Calculated properties

Crystal	Symmetry	Case	Theory	Remark	Specific surface energy [J m-2]
(101̄0)-oriented Y₄PdZn₂Al surface	R3̄m, No. 166	4.3 Å thick film	PET-OMat-S (machine-learned potential)	-	1.1
Ag3Sb	Pmmn	(100) surface, ending in Ag3Sb over Ag3Sb	r2SCAN meta-GGA	-	0.6
(100)-oriented Ba₃Al₄O₉ surface	P1̄, No. 2	outermost layer BaO, subsurface Ba	r2SCAN meta-GGA	-	0.7
(010)-oriented AgGeSiP₃ surface	Cm, No. 8	5.6 Å thick film	r²SCAN+SOC	doubtful: it includes the strain energy of another functional's geometry	0.7